First-principles data

compound; method; remark; vibrational thermal conductivity at 300 K [W/mK]
amorphous Ti56Ni32Fe12; r2SCAN meta-GGA; "a learned potential made the glass; this method failed its lab check"; 0.90
amorphous Co-Ni-Y (27 at.% Ni and 16 at.% Y, balance Co); r2SCAN meta-GGA; "a learned potential made the glass; this method failed its lab check"; 0.74
amorphous Co-P-Fe (13 at.% P and 12 at.% Fe, balance Co); r2SCAN meta-GGA; "a learned potential made the glass; some cells are partly ordered; this method failed its lab check"; 0.98